| Formula | Symmetry | Method | Result |
|---|---|---|---|
| CuMnCrSe4 | Imma, orthorhombic | r2SCAN meta-GGA | cell volume V (Z = 4) 563.1 Å³; volume per atom 20.11 Å³ |
| PtPbPO6 | P312, trigonal | r2SCAN meta-GGA | cell volume V 111.6 Å³; number of atoms in the cell 9 |
| Au | Fm-3m | SevenNet-0 (machine-learned potential) | cell volume V 72.58 Å³; number of atoms in the cell 4 |
| BaPbTi2O6 | Pmm2, orthorhombic | HSE06 hybrid DFT | cell volume V 133.7 Å³; number of atoms in the cell 10; volume per atom 13.37 Å³ |
| ScPd2Al3 | P6/mmm | HSE06 hybrid DFT | cell volume V 99.70 Å³; number of formula units Z 1 |
| bismuth selenoiodide (BiSeI) | P21/m, monoclinic | r2SCAN+D3(BJ) | cell volume V 216.2 Å³; number of atoms in the cell 6; volume per atom 36.04 Å³ |
| ordered InAs0.5Sb0.5 | P3m1, trigonal | DFT (PBE) | cell volume V (4 atoms) 132.1 Å³; volume per atom 33.03 Å³ |
| Pb2CdSnSe4 | R-3m, rhombohedral | PET-OMat-S (machine-learned potential) | cell volume V (hexagonal axes) 667.3 Å³; number of atoms in the cell 24 |
| orthorhombic indium monosulfide | - | rev-vdW-DF2 | cell volume V (Z = 4) 189.5 Å³ |
| Mn3Cu2TeO8 | R-3m, rhombohedral | PBE+U | cell volume V (hexagonal axes, Z = 3) 511.6 Å³ |
| LiBa3N | C2/m, monoclinic | r2SCAN meta-GGA | cell volume V 802.6 Å³; number of atoms in the cell 20 |
| TaNi6Sn | P4/mmm | r2SCAN meta-GGA | cell volume V (8 atoms) 98.24 Å³ |
| Sr3Hf2SnO9 | P4/mmm, tetragonal | DFT (PBE) | cell volume V (Z = 1) 211.3 Å³ |
| rock-salt scandium monoselenide | - | AM05 | cell volume V (8 atoms) 157.2 Å³; volume per atom 19.66 Å³ |
| Cd5S4Se | R3m | DFT (PBEsol) | cell volume V (hexagonal axes) 763.8 Å³; number of atoms in the cell 30 |
| CaPt6Ga4 | P-6m2, hexagonal | r2SCAN meta-GGA | cell volume V (Z = 1) 180.5 Å³; volume per atom 16.41 Å³ |